Task: estimate the HSE06+D3(BJ) result for C<sub>7</sub>H<sub>5</sub>Br<sub>2</sub>NO<sub>2</sub> (P-1) (under uniaxial strain of +2% in the [010] direction).
Answer: theoretical energy band gap 3.68 eV

Q: What does r²SCAN give for Sc<sub>3</sub>Ni<sub>6</sub>Ge<sub>2</sub> (Im-3m)?
A: The unscreened Drude ħω_p is 1.77 eV, the position of the lowest plasmon resonance is 14.88 eV, the Q<sub>LSP</sub> (−ε′/ε″) at 633 nm is 0.46, the fraction of incident sunlight absorbed by an opaque specimen is 39 %, the visible light transmittance of a 10 nm film is 23 % and the mean imaginary part of the interband dielectric function from 800 to 2500 nm is 41.

Q: What does r²SCAN give for L21 NdAg2In?
A: The volume-specific absorption cross-section σ<sub>abs</sub>/V of a small sphere in H₂O (400–700 nm) is 17 μm²/μm³ and the volume-specific absorption cross-section σ<sub>abs</sub>/V of a small sphere in H₂O (700–1350 nm) is 6.4 μm²/μm³.

Q: What does r²SCAN give for YCoIrSi2 (I-4m2)?
A: The n(Y 4d) per atom summed over filled states is 2.2, the band center ε_4d − E<sub>F</sub> of occupied Y states is -3.11 eV, the n(Co 3d) per atom summed over filled states is 8.0, the band center ε_3d − E<sub>F</sub> of occupied Co states is -1.98 eV, the n(Ir 5d) per atom summed over filled states is 8.1 and the band center ε_5d − E<sub>F</sub> of occupied Ir states is -3.97 eV.